When tetragonal Zr4AgGa [I422, No. 97] is calculated with MACE-MPA-0 (machine-learned potential), the cell volume per atom is 21 Å^3/atom.
When Mg2Ru5SiB2 [P4/mbm] is calculated with r2SCAN, the mean Bader atomic volume of magnesium is 5.1 Å³, the mean Bader atomic volume of ruthenium is 17.5 Å³, the mean Bader atomic volume of silicon is 10.9 Å³ and the mean Bader atomic volume of boron is 7.9 Å³.
When Va(In) in monoclinic ordered In0.25Ga0.75N [Cm, No. 8] is calculated with r2SCAN with HSE06 band edges (remark: further charges may be stable), the zero-phonon line energy E_ZPL for capture of an electron by the defect with charge +3 is 1.28 eV, the relaxation energy E_rel (electron capture, initial charge +3) is 0.64 eV, the average phonon energy for electron capture in charge state +3 is 71 meV, the classical electron capture barrier for charge state +3 is 0.16 eV, the vertical emission energy for radiative electron capture by the +3 state is 0.64 eV and the emission FWHM at 300 K for electron capture in charge state +3 is 0.54 eV.
When tetragonal ordered BeSe0.5S0.5 [P-4m2, No. 115] is calculated with HSE06, the calculated band gap is 3.4 eV.
When monoclinic Ca2SnIrO6 [P21/c, No. 14] is calculated with r2SCAN, the elastic stiffness C11 is 246 GPa, the elastic stiffness C12 is 155 GPa, the elastic stiffness C13 is 110 GPa, the elastic stiffness C22 is 296 GPa, the elastic stiffness C23 is 119 GPa and the elastic stiffness C33 is 293 GPa.
When Y3Rh4Zn [P4/mmm] is calculated with r2SCAN, the principal EFG component V_zz at the Zn site is -0.39 ×10²¹ V/m², the asymmetry parameter η of the Zn EFG tensor is 0.00, the abs(C_Q) for Zn is 1.16 MHz and the highest Zn NQR frequency is 0.348 MHz.
When tetragonal Li2SrNbF8 [I-4, No. 82] is calculated with r2SCAN, the average Li Bader charge is 0.92 e, the average Sr Bader charge is 1.73 e, the average Nb Bader charge is 2.74 e and the average F Bader charge is -0.79 e.
When monoclinic Sr6PtZn2 [P21/c, No. 14] is calculated with r2SCAN, the shortest Sr–Pt distance is 2.95 angstrom and the shortest Sr–Zn distance is 3.29 angstrom.
When tetragonal MoZn2Al [P4/mmm, No. 123] ([100]–[001] shear strain: +3%) is calculated with PBEsol, the electronic DOS in a window of about ±0.2 eV centered on the Fermi energy is 0.652 states/eV per atom, the Fermi velocity averaged over the Fermi surface is 3.346 10⁵ m/s, the E_strained − E_unstrained is 4.225 meV per atom and the shear stress σ_s is 3.176 GPa.
When RbBe2(BO3)F2 [R32] is calculated with r2SCAN, the α_e is 3.40, the electron polaron stabilization energy is 195 meV, the electron-polaron mass m_pol is 1.2 mₑ, the hole Fröhlich coupling constant is 9.82 and the averaged LO-phonon energy E_LO is 54 meV.
When hexagonal Ta3ZnC2 [P63/mmc, No. 194] is calculated with r2SCAN, the cell volume per atom is 13 Å^3/atom.
When MgPb2SnS4 [C2/m] is calculated with HSE06, the cell volume per atom is 24 Å^3/atom.
When trigonal Rb3PbCu2F9 [P-3m1, No. 164] is calculated with r2SCAN, the saturation magnetisation μ_0M_s is 0.098 T and the spin polarization ratio at the Fermi level is -100 %.
When the germanium(111)/MoAl5 interface is calculated with r2SCAN with HSE06 band edges (remark: this method failed its lab check), the n-type Schottky barrier is 0.68 eV and the p-type Schottky barrier is -0.03 eV.
When La2PdSi3 [P6/mmm] is calculated with r2SCAN, the principal EFG component V_zz at the Pd site is 11.9 ×10²¹ V/m², the asymmetry parameter η of the Pd EFG tensor is 0.00, the abs(C_Q) for Pd is 190 MHz, the highest Pd NQR frequency is 57.0 MHz, the principal EFG component V_zz at the Si site is 2.05 ×10²¹ V/m² and the asymmetry parameter η of the Si EFG tensor is 0.11.
When orthorhombic YNiSn [Pnma, No. 62] is calculated with r2SCAN (remark: metallic, and in good metals electrons carry most of the heat), the mean sound velocity (Debye average) is 2.84 km s⁻¹, the maximum sound velocity over all directions is 4.99 km s⁻¹, the minimum sound velocity over all directions is 2.01 km s⁻¹, the polycrystalline acoustic impedance is 34.1 MRayl and the Cahill–Watson–Pohl κ_L,min at T = 300 K is 0.68 W/mK.
We ran r2SCAN+rVV10 on rhombohedral NbS2 (niobium disulphide) [R-3m, No. 166] and found that its real part of the relative permittivity at 633 nm is -0.71 and its imaginary part of the dielectric constant at a wavelength of 633 nm is 6.1.
When monoclinic RbTaSCl4 [C2, No. 5] is calculated with r2SCAN, the lowest optical phonon frequency at Γ (imaginary shown as negative) is 45.24 cm-1, the average ε_∞ is 3.223 and the isotropically averaged refractive index n(λ → ∞) is 1.795.
When cubic FeGaGe [F-43m, No. 216] is calculated with LDA, the lowest optical phonon frequency at Γ (imaginary shown as negative) is 197.3 cm-1.
When trigonal LaAl4Si3 [P-3m1, No. 164] is calculated with r2SCAN, the theoretical density is 3.25 g cm⁻³, the energy relative to competing phases is 83 meV per atom, the energy of cohesion is 4.24 eV/atom and the total DOS at the Fermi energy is 0.22 per eV per atom.
When monoclinic Fe5Al [C2/m, No. 12] is calculated with r2SCAN, the on-site magnetic moment m_Al is -0.14 μ_B.
When trigonal Cd3Cu3S2Se4 [P-3m1, No. 164] is calculated with r2SCAN, the cell volume per atom is 19 Å^3/atom.
We ran r2SCAN with HSE06 band edges on the diamond(111)/palladium silicide interface (remark: this method failed its lab check) and found that its n-type Schottky barrier is 4.09 eV and its p-type Schottky barrier is 1.21 eV.
When orthorhombic TiRhGe(1 1 0) surface [Ima2, No. 46] is calculated with r2SCAN, the surface energy is 1.8 J/m2.